First-principles data

Crystal, Space group, Method, Volume per atom [Å^3/atom]
Ta5Sb, No. 65, DFT-r2SCAN, 18.4